Computed values

| Compound | Symmetry | Method | Remark | Result |
|---|---|---|---|---|
| tetragonal PtAg2Cu4 | #139 | r²SCAN | - | unit cell volume 211.8 Å³; number of atoms in the cell 14; volume per atom 15.13 Å³ |
| BaNi2S3 | Cmcm | r²SCAN | - | unit cell volume 489.6 Å³; number of formula units Z 4 |
| monoclinic Sn2ZnO2Cl2 | #12 | SevenNet-l3i5 (machine-learned potential) | - | unit cell volume 294.6 Å³; number of atoms in the cell 14 |
| orthorhombic YPt2Pd | #65 | r2SCAN+SOC | - | unit cell volume 137.2 Å³; number of atoms in the cell 8 |
| irarsite (IrAsS) | #198 | PBEsol | - | unit cell volume 192.5 Å³; number of formula units Z 4 |
| GaBiO4 | Cmmm | SCAN+rVV10 | - | unit cell volume 140.8 Å³; number of formula units Z 2 |
| tetragonal Sn3Ge | #122 | MACE-MPA-0 (machine-learned potential) | - | unit cell volume 415.8 Å³; number of atoms in the cell 16 |
| tetragonal LaPtSn3 | #107 | r2SCAN+SOC | - | unit cell volume (Z = 2) 257.6 Å³ |
| NaSbS2 | P2/c | r²SCAN | - | unit cell volume (8 atoms) 190.4 Å³ |
| Fe3Pt2Co3 | P-4m2 | EAM (force field) | - | unit cell volume (8 atoms) 94.86 Å³ |
| matlockite-type SrFI | - | PBE+D3(BJ) | doubtful: it relaxed to a cell whose proportions differ from the given one's by over 8% | unit cell volume (Z = 2) 159.7 Å³ |
| orthorhombic YAuTe2 | #44 | r2SCAN+rVV10 | - | unit cell volume (Z = 2) 233.6 Å³ |
| hexagonal ZnIn | #194 | PET-OMAD-S (machine-learned potential) | - | unit cell volume (Z = 2) 83.26 Å³ |
| Zr3Bi2 | R-3m | HSE06 | - | unit cell volume (hexagonal axes) 768.7 Å³; number of atoms in the cell 30 |
| monoclinic NiPd5C2 | #5 | r²SCAN | - | unit cell volume 201.8 Å³; number of atoms in the cell 16 |
| monoclinic MnPS3 | #12 | rev-vdW-DF2 | - | unit cell volume (Z = 4) 398.6 Å³ |
| defect chalcopyrite CdGa2Se4 | - | r²SCAN | - | unit cell volume (14 atoms) 365.4 Å³ |
| orthorhombic InAl2Ga2As5 | #44 | PET-MAD-S 1.6 (machine-learned potential) | - | unit cell volume 477.6 Å³; number of atoms in the cell 20 |
| Pb6ZrO8 | P21/c | r²SCAN | - | unit cell volume 1184 Å³; number of atoms in the cell 60; volume per atom 19.73 Å³ |
| tetragonal AgCoMn2Se4 | #82 | r²SCAN | - | unit cell volume (16 atoms) 381.6 Å³ |
| monoclinic AgIrTe4 | #10 | r2SCAN+rVV10 | - | unit cell volume 158.5 Å³; number of formula units Z 1; volume per atom 26.41 Å³ |
| monoclinic CsBO2 | #5 | r2SCAN+rVV10 | - | unit cell volume 312.0 Å³; number of atoms in the cell 16 |
| monoclinic InAlO3 | #12 | MACE-MPA-0+D3(BJ) (machine-learned potential) | - | unit cell volume 239.0 Å³; number of atoms in the cell 20; volume per atom 11.95 Å³ |
| tetragonal Sr2ZrPbO6 | #87 | PBEsol | - | unit cell volume (20 atoms) 282.8 Å³; volume per atom 14.14 Å³ |
| cubic K2OsTaO6 | #225 | r²SCAN | - | unit cell volume (40 atoms) 490.4 Å³ |
| monoclinic Hf2N2O | #12 | PBEsol | - | unit cell volume (30 atoms) 347.8 Å³; volume per atom 11.59 Å³ |
| monoclinic CdGeAsSb | #9 | PET-OMat-S (machine-learned potential) | - | unit cell volume 471.6 Å³; number of formula units Z 4; volume per atom 29.47 Å³ |
| trigonal InGa4AlN6 | #143 | GFN1-xTB (tight binding) | - | unit cell volume (12 atoms) 161.2 Å³; volume per atom 13.43 Å³ |
| tetragonal MgHfPtZn | #131 | HSEsol+SOC | - | unit cell volume (8 atoms) 133.5 Å³; volume per atom 16.69 Å³ |
| trigonal TaZrC | #156 | MACE-MPA-0 (machine-learned potential) | - | unit cell volume 45.38 Å³; number of atoms in the cell 3 |
| orthorhombic CaPtH4 | #71 | HSE06 | - | unit cell volume (12 atoms) 131.1 Å³; volume per atom 10.93 Å³ |
| rhombohedral Hg4ZnS4Se | #160 | LDA | - | unit cell volume (hexagonal axes) 711.1 Å³; number of atoms in the cell 30 |